Calculated properties

r2SCAN+rVV10 gives a stack of two FeNiTe$_4$ monolayers an out-of-plane interlayer force constant per unit area of 99.1 GPa/nm, an interlayer shear stiffness of 22.6 GPa/nm and a vertical separation Δz from the lower layer's top atom to the upper layer's bottom atom of 2.82 Å.